Crystal; Symmetry; Case; Functional; Remark; Result
SrB2H8; #60; electrons in the conduction band; r²SCAN + spin-orbit coupling; -; "maximum power factor per unit relaxation time (PF/τ) at 300 K 10 ×10¹⁰ W/(m K² s); maximum power factor per unit relaxation time (PF/τ) at 600 K 24 ×10¹⁰ W/(m K² s); maximum power factor per unit relaxation time (PF/τ) at 900 K 31 ×10¹⁰ W/(m K² s)"
AlZn2AgSe4; #121; -; r2SCAN meta-GGA; -; "main Raman peak position 169 1/cm; percentage of the total Raman spectral area in the strongest line 41; Raman scattering efficiency of the most intense mode 390 ×10⁻⁹ per cm per sr; total Raman scattering efficiency 950 ×10⁻⁹ per cm per sr; mean ε∞ 6.34"
La13Cs11N2Se3S20; #6; -; r2SCAN meta-GGA; -; incompressibility 39 GPa
W2ZnLa2Ba2O12; #148; mobile holes (h⁺); HSE06 + spin-orbit coupling; -; "Seebeck coefficient at 600 K and a carrier concentration of 1e+18 cm⁻³ 794 μV K⁻¹; Seebeck coefficient at 600 K and a carrier concentration of 1e+19 cm⁻³ 595 μV K⁻¹; Seebeck coefficient at 600 K and a carrier concentration of 1e+20 cm⁻³ 397 μV K⁻¹; Seebeck coefficient at 600 K and a carrier concentration of 1e+21 cm⁻³ 201 μV K⁻¹"
Co3VTi2; #164; -; r2SCAN meta-GGA; -; "n(Ti 3d) per atom summed over filled states 2.9; normalized first moment of the occupied Ti 3d projected density of states about EF -2.31 eV; n(V 3d) per atom summed over filled states 4.0; normalized first moment of the occupied V 3d projected density of states about EF -1.70 eV; n(Co 3d) per atom summed over filled states 7.8; normalized first moment of the occupied Co 3d projected density of states about EF -2.46 eV"
BiBa2F2; #139; -; r²SCAN+rVV10, for the best-conducting or the mean polarisation; -; "threshold energy for interband transitions to give ε″ = 1 (most conductive or averaged polarisation) 3.49 eV; lowest plasmon resonance energy (max-conductivity or avg. polarization) 2.16 eV"
GaTeCl; #58; mobile holes (h⁺); r²SCAN + spin-orbit coupling; -; "Seebeck coefficient at 600 K and a carrier concentration of 1e+18 cm⁻³ 555 μV K⁻¹; Seebeck coefficient at 600 K and a carrier concentration of 1e+19 cm⁻³ 359 μV K⁻¹; Seebeck coefficient at 600 K and a carrier concentration of 1e+20 cm⁻³ 183 μV K⁻¹; Seebeck coefficient at 600 K and a carrier concentration of 1e+21 cm⁻³ 77 μV K⁻¹"
GaLa2; #62; -; r2SCAN meta-GGA; -; "bare Drude plasma energy 2.12 eV; smallest principal Drude plasma energy ħω_p 1.72 eV; lowest plasmon energy 11.91 eV; −Re(ε)/Im(ε) at a wavelength of 633 nm 0.14; absorptance averaged over the solar spectrum in the opaque limit 37 %; visible light transmission (VLT) through a 10 nm film 17 %"
RhNaS2; #164; -; r2SCAN meta-GGA; -; "VRH shear modulus G 41.35 GPa; polycrystalline Young's modulus (Hill) 104.9 GPa; C11 161.1 GPa; C12 56.35 GPa; C13 40.64 GPa; C33 102.3 GPa"
GdSeO3Cl; #62; -; HSE06 hybrid DFT; -; "calculated direct band gap 6.10 eV; calculated fundamental gap including spin–orbit effects 5.87 eV"
CuSc; #63; -; r2SCAN meta-GGA; -; "n(Sc 3d) per atom summed over filled states 1.9; normalized first moment of the occupied Sc 3d projected density of states about EF -1.77 eV; n(Cu 3d) per atom summed over filled states 9.7; normalized first moment of the occupied Cu 3d projected density of states about EF -3.53 eV"
glassy In28Ga12O60; -; -; r²SCAN+rVV10; a learned potential made the glass; "harmonic vibrational heat capacity per unit mass at 500 K 0.450 J/(g K); harmonic vibrational heat capacity per unit mass at 600 K 0.464 J/(g K)"
Al2CdSiN4; #7; -; HSE06 hybrid DFT; -; calculated VBM–CBM gap 3.72 eV
SnCrSe2; #1; -; r2SCAN meta-GGA; -; absolute local spin moment on Cr including SOC 3.07 μB
CaAgZn2Al2; P-3m1; -; r2SCAN meta-GGA; -; "⟨V_Bader⟩(Ca) 14.8 Å3; ⟨V_Bader⟩(Ag) 21.2 Å3; ⟨V_Bader⟩(Zn) 24.2 Å3; ⟨V_Bader⟩(Al) 15.1 Å3"
V2YLaO8; #82; -; r2SCAN meta-GGA; -; "wavenumber of the lowest-lying optical phonon at the Brillouin zone centre (negative if imaginary) 117.6 1/cm; relative permittivity εr (electronic contribution, averaged over directions) 4.554; isotropically averaged refractive index n(λ → ∞) 2.134; refractive index difference ne − no -0.080"